Simulation summary

1. Ru5Co2Ni (space group R-3m): DFT-r2SCAN electronic density of states near the Fermi level (within about 0.2 eV) 1.054 states/eV per atom, spin polarization ratio near the Fermi energy -7.39 %, largest local magnetic moment (spin contribution) 2.130 μ_B
2. Cr<sub>2</sub>Y<sub>2</sub>O<sub>7</sub> (space group I4<sub>1</sub>/a, #88): r2SCAN+U energy above hull (E<sub>hull</sub>) 38 meV atom⁻¹, ρ<sub>calc</sub> 5.32 g/cm3